Formula & Space group & Case & Method & Remark & (+/−) transition level above the valence band [eV] & (+/−) transition level below the conduction band [eV] \\
\hline
Pr2(HPO3)3·H2O & No. 14 & fluorine substituting for oxygen (F(O)), 4e (0.34, 0.12, 0.8) & r2SCAN with HSE06 band edges & 4f levels left out & 3.98 & 3.44 \\